DFT-r2SCAN run on Sr4Zr3O10 [Fmm2] finished: magnetic moment = 0.00 μB/formula unit
DFT-r2SCAN run on LiMgAgIn [F-43m] finished: net magnetic moment = 0.00 μB per formula unit